formula  space group  method  result
orthorhombic intermetallic Zr2AuIn  Pmmm, No. 47  r2SCAN  per-atom electron population of the occupied In(5p) states 2.4; mean energy of the filled indium 5p states measured from the Fermi level -2.78 eV
orthorhombic Na3TlAt4  Cmmm, No. 65  r2SCAN+rVV10  per-atom electron population of the occupied Tl(6s) states 2.0; occupied Tl 6s band center relative to the valence band maximum -4.15 eV; per-atom electron population of the occupied Tl(6p) states 1.1; occupied Tl 6p band center relative to the valence band maximum -3.11 eV; per-atom electron population of the occupied At(6p) states 5.5; occupied At 6p band center relative to the valence band maximum -1.49 eV
monoclinic Yb(CH3ON)2(HCO2)3  C2, No. 5  r2SCAN  per-atom electron population of the occupied Yb(4f) states 13; occupied Yb 4f band center relative to the valence band maximum -1.33 eV; per-atom electron population of the occupied C(2p) states 2.0; occupied C 2p band center relative to the valence band maximum -5.75 eV; per-atom electron population of the occupied O(2p) states 4.7; occupied O 2p band center relative to the valence band maximum -2.92 eV
C14H10F2O4S2  P-1  r2SCAN+rVV10  per-atom electron population of the occupied S(3p) states 3.7; occupied S 3p band center relative to the valence band maximum -4.29 eV; per-atom electron population of the occupied F(2p) states 5.1; occupied F 2p band center relative to the valence band maximum -7.27 eV
trigonal CsPbScCl6 (cesium lead scandium chloride)  P312, No. 149  r2SCAN+rVV10  per-atom electron population of the occupied Cs(5p) states 6.0; occupied Cs 5p band center relative to the valence band maximum -6.27 eV; per-atom electron population of the occupied Pb(6s) states 2.0; occupied Pb 6s band center relative to the valence band maximum -5.57 eV; per-atom electron population of the occupied Pb(6p) states 1.2; per-atom electron population of the occupied Sc(3d) states 1.5
MgPd2Al9  I41/amd  r2SCAN  per-atom electron population of the occupied Pd(4d) states 9.3; mean energy of the filled palladium 4d states measured from the Fermi level -4.74 eV; per-atom electron population of the occupied Al(3p) states 2.2; mean energy of the filled aluminum 3p states measured from the Fermi level -4.25 eV
monoclinic Ca2NiWO6 (calcium nickel tungsten oxide)  C2/m, No. 12  r2SCAN+U  per-atom electron population of the occupied Ni(3d) states 8.2; occupied Ni 3d band center relative to the valence band maximum -2.40 eV; per-atom electron population of the occupied W(5d) states 3.0; occupied W 5d band center relative to the valence band maximum -4.61 eV; per-atom electron population of the occupied O(2p) states 5.1; occupied O 2p band center relative to the valence band maximum -2.61 eV
orthorhombic YVO3 (yttrium vanadium oxide)  Imma, No. 74  r2SCAN+U  per-atom electron population of the occupied Y(4d) states 1.2; occupied Y 4d band center relative to the valence band maximum -4.77 eV; per-atom electron population of the occupied V(3d) states 3.1; occupied V 3d band center relative to the valence band maximum -2.47 eV; per-atom electron population of the occupied O(2p) states 5.0; occupied O 2p band center relative to the valence band maximum -4.32 eV
monoclinic C7H6AgF3N4O3S  P21, No. 4  r2SCAN+rVV10  per-atom electron population of the occupied N(2p) states 3.4; occupied N 2p band center relative to the valence band maximum -5.76 eV; per-atom electron population of the occupied H(1s) states 0.6; occupied H 1s band center relative to the valence band maximum -7.61 eV; per-atom electron population of the occupied S(3p) states 1.4; occupied S 3p band center relative to the valence band maximum -7.12 eV
YMoB3  P21/m  r2SCAN  per-atom electron population of the occupied Y(4d) states 2.1; mean energy of the filled yttrium 4d states measured from the Fermi level -2.93 eV; per-atom electron population of the occupied Mo(4d) states 5.1; mean energy of the filled molybdenum 4d states measured from the Fermi level -3.29 eV; per-atom electron population of the occupied B(2p) states 2.4; mean energy of the filled boron 2p states measured from the Fermi level -4.65 eV
monoclinic CrP2 (chromium phosphide)  C2/m, No. 12  r2SCAN  per-atom electron population of the occupied Cr(3d) states 5.5; mean energy of the filled chromium 3d states measured from the Fermi level -2.72 eV; per-atom electron population of the occupied P(3p) states 3.3; mean energy of the filled phosphorus 3p states measured from the Fermi level -5.05 eV
orthorhombic intermetallic BaCo2Al3  Cmcm, No. 63  r2SCAN  per-atom electron population of the occupied Ba(5p) states 5.9; mean energy of the filled barium 5p states measured from the Fermi level -13.51 eV; per-atom electron population of the occupied Co(3d) states 7.9; mean energy of the filled cobalt 3d states measured from the Fermi level -2.17 eV; per-atom electron population of the occupied Al(3p) states 2.5; mean energy of the filled aluminum 3p states measured from the Fermi level -2.89 eV
tetragonal BaGdNiFeO5  P4mm, No. 99  r2SCAN+U  per-atom electron population of the occupied Ba(5p) states 5.9; occupied Ba 5p band center relative to the valence band maximum -11.98 eV; per-atom electron population of the occupied Gd(5d) states 1.2; occupied Gd 5d band center relative to the valence band maximum -3.77 eV; per-atom electron population of the occupied Gd(4f) states 7.1; occupied Gd 4f band center relative to the valence band maximum -3.47 eV
orthorhombic Y4SnGeN  Cmcm, No. 63  r2SCAN  per-atom electron population of the occupied Ge(4s) states 1.4; mean energy of the filled germanium 4s states measured from the Fermi level -8.54 eV; per-atom electron population of the occupied Ge(4p) states 3.3; mean energy of the filled germanium 4p states measured from the Fermi level -2.27 eV; per-atom electron population of the occupied N(2p) states 4.1; mean energy of the filled nitrogen 2p states measured from the Fermi level -4.11 eV
ZrCo6Ga5  Cmmm  r2SCAN  per-atom electron population of the occupied Zr(4d) states 3.3; mean energy of the filled zirconium 4d states measured from the Fermi level -3.07 eV; per-atom electron population of the occupied Co(3d) states 8.0; mean energy of the filled cobalt 3d states measured from the Fermi level -2.01 eV; per-atom electron population of the occupied Ga(4s) states 1.1; mean energy of the filled gallium 4s states measured from the Fermi level -7.63 eV
orthorhombic Bi2ClF5  Immm, No. 71  r2SCAN  per-atom electron population of the occupied Bi(6s) states 1.9; occupied Bi 6s band center relative to the valence band maximum -7.60 eV; per-atom electron population of the occupied Bi(6p) states 1.0; occupied Bi 6p band center relative to the valence band maximum -4.08 eV; per-atom electron population of the occupied Cl(3p) states 5.6; occupied Cl 3p band center relative to the valence band maximum -0.76 eV
triclinic C13H10ClN3OS  P-1, No. 2  r2SCAN+rVV10  per-atom electron population of the occupied C(2p) states 2.6; occupied C 2p band center relative to the valence band maximum -5.30 eV; per-atom electron population of the occupied H(1s) states 0.7; occupied H 1s band center relative to the valence band maximum -6.42 eV; per-atom electron population of the occupied O(2p) states 4.6; occupied O 2p band center relative to the valence band maximum -3.91 eV
monoclinic Rb5ThO5 (rubidium thorium oxide)  C2/m, No. 12  r2SCAN  per-atom electron population of the occupied Rb(4p) states 5.9; mean energy of the filled rubidium 4p states measured from the Fermi level -10.50 eV; per-atom electron population of the occupied Th(6d) states 1.6; mean energy of the filled thorium 6d states measured from the Fermi level -1.80 eV; per-atom electron population of the occupied Th(5f) states 0.7; mean energy of the filled thorium 5f states measured from the Fermi level -0.97 eV
tetragonal intermetallic Sr2PtAu3Ga4  P-4m2, No. 115  r2SCAN  per-atom electron population of the occupied Pt(5d) states 9.1; mean energy of the filled platinum 5d states measured from the Fermi level -3.23 eV; per-atom electron population of the occupied Au(5d) states 9.6; mean energy of the filled gold 5d states measured from the Fermi level -5.17 eV; per-atom electron population of the occupied Ga(4s) states 1.4; mean energy of the filled gallium 4s states measured from the Fermi level -6.42 eV
MnCoNiSb  F-43m  r2SCAN  per-atom electron population of the occupied Mn(3d) states 5.7; mean energy of the filled manganese 3d states measured from the Fermi level -3.22 eV; per-atom electron population of the occupied Co(3d) states 7.9; mean energy of the filled cobalt 3d states measured from the Fermi level -2.83 eV; per-atom electron population of the occupied Ni(3d) states 9.0; mean energy of the filled nickel 3d states measured from the Fermi level -2.68 eV
trigonal CoPd2Te6 (cobalt palladium telluride)  P-31m, No. 162  r2SCAN+rVV10  per-atom electron population of the occupied Co(3d) states 8.0; mean energy of the filled cobalt 3d states measured from the Fermi level -1.82 eV; per-atom electron population of the occupied Pd(4d) states 9.1; mean energy of the filled palladium 4d states measured from the Fermi level -3.79 eV; per-atom electron population of the occupied Te(5s) states 1.9; mean energy of the filled tellurium 5s states measured from the Fermi level -11.65 eV
rhombohedral intermetallic Mg2Pd3Al2  R-3m, No. 166  r2SCAN  per-atom electron population of the occupied Pd(4d) states 9.5; mean energy of the filled palladium 4d states measured from the Fermi level -3.61 eV; per-atom electron population of the occupied Al(3p) states 2.3; mean energy of the filled aluminum 3p states measured from the Fermi level -3.10 eV
monoclinic Ti6C2O2N  C2/m, No. 12  r2SCAN  per-atom electron population of the occupied N(2p) states 4.1; mean energy of the filled nitrogen 2p states measured from the Fermi level -5.68 eV
orthorhombic intermetallic Y2FeRhAl4  Amm2, No. 38  r2SCAN  per-atom electron population of the occupied Y(4d) states 2.1; mean energy of the filled yttrium 4d states measured from the Fermi level -2.26 eV; per-atom electron population of the occupied Fe(3d) states 6.8; mean energy of the filled iron 3d states measured from the Fermi level -2.30 eV; per-atom electron population of the occupied Rh(4d) states 8.5; mean energy of the filled rhodium 4d states measured from the Fermi level -2.90 eV